Simulation summary

Compound  Symmetry  Theory  Result
MnFe4Ni15  P4/mmm  PBEsol  cell volume V 213.1 Å³; number of formula units Z 1
BaSrLa2CoTe2O12  R3  PBEsol  volume of the unit cell (hexagonal axes) 753.4 Å³; number of atoms in the cell 57; volume per atom 13.22 Å³
NaAcTi2O6  Amm2  r2SCAN  volume of the conventional unit cell (Z = 2) 240.0 Å³; volume per atom 12.00 Å³
Ga4Al2N3As3  R3  SevenNet-l3i5 (machine-learned potential)  cell volume V (hexagonal axes, 36 atoms) 604.6 Å³
Si5C3SnGe  Cm  HSE06  cell volume (Z = 2) 280.1 Å³
In3GaTe4  I422  PBE  unit-cell volume (16 atoms) 517.8 Å³
Cs2CrO4  Pnma  r²SCAN+D4  volume of the unit cell 588.8 Å³; number of atoms in the cell 28; volume per atom 21.03 Å³
MgY2Ga2  P4/mbm  PET-OMAD-S (machine-learned potential)  cell volume V 226.1 Å³; number of atoms in the cell 10
cesium hexafluoroaurate (CsAuF6)  R-3m  r2SCAN  unit cell volume (hexagonal axes) 445.5 Å³; number of formula units Z 3
AgCuIn2Te4  I-42m  PET-OMat-S (machine-learned potential)  unit-cell volume 528.4 Å³; number of formula units Z 2
Fe2RuB3  R32  HISS  cell volume (hexagonal axes, Z = 3) 151.9 Å³; volume per atom 8.437 Å³
InSnTe  R-3m  PET-OMAD-S+D3(BJ) (machine-learned potential)  unit cell volume (hexagonal axes) 602.1 Å³; number of atoms in the cell 18